{"compound": "TbCuS2", "space_group": "P21/c", "method": "r²SCAN", "Cv (T = 50 K) [J/(mol K)]": 29.2, "Cv (T = 100 K) [J/(mol K)]": 59.6, "Cv (T = 200 K) [J/(mol K)]": 85.2, "Cv (T = 298 K) [J/(mol K)]": 92.4, "Cv (T = 600 K) [J/(mol K)]": 98.0, "Cv (T = 1000 K) [J/(mol K)]": 99.2}
{"compound": "WCuO4", "space_group": "P-1", "method": "r²SCAN", "Cv (T = 50 K) [J/(mol K)]": 19.8, "Cv (T = 100 K) [J/(mol K)]": 48.6, "Cv (T = 200 K) [J/(mol K)]": 88.8, "Cv (T = 298 K) [J/(mol K)]": 111.0, "Cv (T = 600 K) [J/(mol K)]": 136.2, "Cv (T = 1000 K) [J/(mol K)]": 144.6}
{"compound": "Fe4ScP2", "space_group": "P4_2/mnm", "method": "r²SCAN", "Cv (T = 50 K) [J/(mol K)]": 28.7, "Cv (T = 100 K) [J/(mol K)]": 83.3, "Cv (T = 200 K) [J/(mol K)]": 137.2, "Cv (T = 298 K) [J/(mol K)]": 155.4, "Cv (T = 600 K) [J/(mol K)]": 169.4, "Cv (T = 1000 K) [J/(mol K)]": 172.9}
{"compound": "FeGa2(PO4)3", "space_group": "C2", "method": "r2SCAN+U", "Cv (T = 50 K) [J/(mol K)]": 58, "Cv (T = 100 K) [J/(mol K)]": 126, "Cv (T = 200 K) [J/(mol K)]": 223, "Cv (T = 298 K) [J/(mol K)]": 288, "Cv (T = 600 K) [J/(mol K)]": 385, "Cv (T = 1000 K) [J/(mol K)]": 423}
{"compound": "AgYOTe", "space_group": "P4/nmm", "method": "r²SCAN", "Cv (T = 50 K) [J/(mol K)]": 37.2, "Cv (T = 100 K) [J/(mol K)]": 62.8, "Cv (T = 200 K) [J/(mol K)]": 83.2, "Cv (T = 298 K) [J/(mol K)]": 90.8, "Cv (T = 600 K) [J/(mol K)]": 97.2, "Cv (T = 1000 K) [J/(mol K)]": 98.8}
{"compound": "NiBiO3", "space_group": "R3", "method": "r2SCAN+U", "Cv (T = 50 K) [J/(mol K)]": 18.0, "Cv (T = 100 K) [J/(mol K)]": 45.0, "Cv (T = 200 K) [J/(mol K)]": 84.5, "Cv (T = 298 K) [J/(mol K)]": 102.5, "Cv (T = 600 K) [J/(mol K)]": 118.5, "Cv (T = 1000 K) [J/(mol K)]": 122.5}
{"compound": "Cd(C2H6OS)2(SCN)2", "space_group": "P-1", "method": "r2SCAN+rVV10", "Cv (T = 50 K) [J/(mol K)]": 103, "Cv (T = 100 K) [J/(mol K)]": 186, "Cv (T = 200 K) [J/(mol K)]": 275, "Cv (T = 298 K) [J/(mol K)]": 335, "Cv (T = 600 K) [J/(mol K)]": 456, "Cv (T = 1000 K) [J/(mol K)]": 540}
{"compound": "YLaO2Se", "space_group": "P2_1/m", "method": "r²SCAN", "Cv (T = 50 K) [J/(mol K)]": 28.5, "Cv (T = 100 K) [J/(mol K)]": 60.5, "Cv (T = 200 K) [J/(mol K)]": 94.0, "Cv (T = 298 K) [J/(mol K)]": 108.0, "Cv (T = 600 K) [J/(mol K)]": 120.0, "Cv (T = 1000 K) [J/(mol K)]": 123.0}